Calculated properties

crystal & symmetry & theory & remark & result \\
\hline
rhombohedral Mg$_2$InTaO$_6$ & R3 & DFT (r2SCAN) & - & unit cell volume (hexagonal axes) 335.4 Å³; number of atoms in the cell 30 \\
macedonite (PbTiO$_3$) & - & revPBE & it relaxed far from the starting structure & volume of the conventional unit cell (5 atoms) 73.75 Å³ \\
cubic SmRh$_2$ & Fd$\bar{3}$m & DFT (r2SCAN) & - & volume of the unit cell 431.5 Å³; number of formula units Z 8 \\
Rh2Pt5 & C2/m & DFT (r2SCAN) & - & conventional cell volume 209.4 Å³; number of formula units Z 2 \\
InAsO4 & I-4 & r²SCAN+rVV10 & - & volume of the unit cell (12 atoms) 207.6 Å³ \\
MnF2 & Fm-3m & DFT (r2SCAN) & - & unit cell volume (12 atoms) 137.2 Å³; volume per atom 11.43 Å³ \\
trigonal Ba$_2$SrSb$_2$ & P3m1 & DFT (r2SCAN) & - & unit-cell volume 215.0 Å³; number of atoms in the cell 5 \\
tetragonal La$_2$CuZnN & P4/mmm & DFT (r2SCAN) & - & unit-cell volume (5 atoms) 104.1 Å³ \\
CrSb3 & Im-3 & DFT (r2SCAN) & - & volume of the conventional unit cell 866.6 Å³; number of formula units Z 8 \\
rhombohedral H$_2$Si$_2$CO$_3$ & R3m & r²SCAN+rVV10 & - & volume of the unit cell (hexagonal axes) 994.3 Å³; number of atoms in the cell 72 \\
orthorhombic Ta$_2$WIr$_3$Ge$_3$ & Imm2 & DFT (PBE) & - & unit cell volume (18 atoms) 324.0 Å³ \\
HfTiO4 & P21 & DFT (PBEsol) & - & unit cell volume (12 atoms) 125.9 Å³ \\